compound & symmetry & case & method & remark & result \\
\hline
hexagonal LiO (0001) with an orthorhombic CaSO4 (001) overlayer & - & - & r²SCAN+rVV10 & - & separation work 0.50 J m-2; shortest interfacial contact distance 1.97 Å; interface dipole Δ 1.26 eV \\
orthorhombic Rh2CaB2 & Fddd & - & HSE06 + SOC & - & intrinsic S_aa(300 K) -19 uV/K; intrinsic S_aa(600 K) -33 uV/K; intrinsic S_aa(900 K) -44 uV/K; Seebeck coefficient along b at zero doping and T = 300 K 9 uV/K; Seebeck coefficient along b at zero doping and T = 600 K 20 uV/K; Seebeck coefficient along b at zero doping and T = 900 K 32 uV/K \\
Co3B2O6 kotoite(011) surface & - & O termination above CoO & r²SCAN+U & - & Δz of surface O (positive away from the slab center) -0.13 Å \\
MgZn3Po4 & P-43m & - & r²SCAN+rVV10 & - & ρ_calc 6.77 g/cm³; energy relative to competing phases 17 meV/atom; cohesive energy 2.45 eV/atom \\
rhombohedral InBiO3 & R3c & germanium dopant on a bismuth site (Ge_Bi), 1-in-8 replacement & AM05 & doubtful: it includes the strain energy of another functional's geometry & ΔE_sub 1.0 eV \\
monoclinic Na2Ba2B10O19H2 & C2 & holes in the valence band & r²SCAN + SOC & The holes are so heavy that they may hop rather than move in bands, which the calculation assumes & highest power factor normalised by the relaxation time at 300 K 3.0 ×10¹⁰ W/(m K² s); highest power factor normalised by the relaxation time at 600 K 2.1 ×10¹⁰ W/(m K² s); highest power factor normalised by the relaxation time at 900 K 1.8 ×10¹⁰ W/(m K² s) \\
SbNH3F6 & C2/c & - & r²SCAN+rVV10 & - & electron effective mass 0.98 mₑ \\
monoclinic TiMnO4 & P2_1/c & absolute temperature 600 K & r²SCAN+U & - & a-axis phonon thermal conductivity κ_ph 6.4 W/m-K; lattice thermal conductivity along the b axis 5.8 W/m-K; lattice thermal conductivity κ_l in the c direction 7.1 W/m-K \\
monoclinic ordered BiGa0.5Al0.5O3 & P2_1/c & - & r2SCAN meta-GGA & - & nearest-neighbour Al–O distance 1.92 Å; nearest-neighbour Ga–O distance 1.99 Å; nearest-neighbour Bi–O distance 2.34 Å \\
hexagonal ordered Sr0.5Ca0.5P & P-62m & free carriers (electrons) & HSE06 + SOC & - & S (600 K, doping 1e+18 cm⁻³) -626 uV/K; S (600 K, doping 1e+19 cm⁻³) -431 uV/K; S (600 K, doping 1e+20 cm⁻³) -260 uV/K; S (600 K, doping 1e+21 cm⁻³) -123 uV/K \\
NaCl-type SnAs & - & neutral vacant tin site (Va_Sn), μ_Sn at the Sn-rich limit & r2SCAN meta-GGA & - & unrelaxed defect formation energy 1.34 eV \\
monoclinic Rb2Po5 & C2/m & - & HSE06 hybrid DFT & - & calculated band gap including spin-orbit coupling 0.00 eV \\
tetragonal Al4CuNi2 & I4/mmm & - & DFT-LDA & - & density of states N(E) averaged over approximately E_F ± 0.2 eV 0.324 states/eV per atom \\
VCo2Al & Fm-3m & - & PET-OMat-S (machine-learned potential) & - & frequency of the highest optical mode at Γ in the computed cell 375.0 cm-1 \\
hexagonal Sn3TiSr & P6_3/mmc & - & r2SCAN meta-GGA & - & average Bader volume per Sr atom 20.1 Å³; average Bader volume per Ti atom 12.9 Å³; average Bader volume per Sn atom 33.2 Å³ \\
tetragonal VTl2Cl5 & P4/mmm & - & r²SCAN+U+rVV10 shifted to the HSE06 gap & - & n_∞ 1.95; ε_∞ 3.79; real part of the complex refractive index at 589 nm 2.01; birefringence in the long-wavelength limit 0.032; birefringence (λ = 589 nm) 0.049; constringence 21 \\
rhombohedral Ga2Au4MgBa & R-3m & - & r2SCAN meta-GGA & - & bandwidth of hyperbolic dispersion 0.00 eV; mean ε2 over 800–2500 nm (interband only, no Drude term) 38 \\
orthorhombic Nb2ZrB4 & Immm & - & r2SCAN meta-GGA & - & zz component of the Zr electric-field-gradient tensor in its principal axis system 2.95 ×10²¹ V/m²; EFG asymmetry parameter η at the Zr site 0.04; abs(C_Q) for Zr 12.5 MHz; highest NQR transition frequency for Zr 3.76 MHz; zz component of the Nb electric-field-gradient tensor in its principal axis system 4.41 ×10²¹ V/m²; EFG asymmetry parameter η at the Nb site 0.01 \\
trigonal Ga2Mg2SeS4 & P-3m1 & - & r²SCAN+rVV10 & - & κ_lat along the a axis at 300 K from the phonon Boltzmann equation in r2SCAN 13.10 W/m-K; κ_L along b at 300 K (r2SCAN, phonon BTE) 13.10 W/m-K; Λ_50 at 300 K (phonon BTE, r2SCAN) 43.4 nm; fractional four-phonon contribution to the inverse lifetime of heat-carrying phonons at 300 K from Boltzmann transport theory at the r2SCAN level 6.3 %; largest eigenvalue of κ_lat (r2SCAN, phonon BTE, T = 300 K) 13.10 W/m-K \\
rhombohedral HfMgO3 & R-3 & - & r2SCAN meta-GGA & - & bulk modulus B_0 161 GPa \\
monoclinic Pb2VO10Se3 & P2_1/c & - & r²SCAN+U shifted to the HSE06 gap & - & direct optical absorption onset E_onset at 1 μm⁻¹ 4.56 eV; calculated absorption onset relative to the band gap 0.99 eV; direct optical absorption onset E_onset at 10 μm⁻¹ 5.23 eV; direct contribution to the absorption coefficient at 589 nm 0.00 per μm; limiting efficiency of a 0.5-micrometre-thick solar cell based on the direct absorption spectrum 0.4 % \\
rhombohedral GaAu2Si2 & R-3m & spin polarisation off & r2SCAN meta-GGA & - & formation enthalpy 0.1 eV/atom \\
kyawthuite (BiSbO4) & - & - & HSE06+D3 & - & total magnetic moment per atom 0.0 μ_B/atom \\
FeS6F2 & P-1 & (001) surface, ending in S over S and S, from the bulk band edges & HSE06 hybrid DFT & - & surface ionization potential 5.7 eV \\